At the r2SCAN level, MgTa3S6 [P6_322] shows an absorption of a small sphere in water (400 to 700 nm) of 5.0 μm²/μm³ and an absorption of a small sphere in water (700 to 1350 nm) of 0.89 μm²/μm³.

According to r2SCAN, UNiRuPt [Pmmm] has an absorption of a small sphere in water (400 to 700 nm) of 7.0 μm²/μm³ and an absorption of a small sphere in water (700 to 1350 nm) of 3.4 μm²/μm³.

According to r2SCAN, Sc11Ag4Al9 [Cmmm] has an absorption of a small sphere in water (400 to 700 nm) of 16 μm²/μm³ and an absorption of a small sphere in water (700 to 1350 nm) of 4.6 μm²/μm³.

According to r2SCAN, Ca2MgAu3Ga4 [P-4m2] has an absorption of a small sphere in water (400 to 700 nm) of 27 μm²/μm³ and an absorption of a small sphere in water (700 to 1350 nm) of 4.9 μm²/μm³.